r²SCAN run on PbSn (I-4m2) finished: unit cell volume (4 atoms) = 120.1 Å³
PBE+U run on Li4CrVO6 (C2/c) finished: unit cell volume = 423.8 Å³, number of formula units Z = 4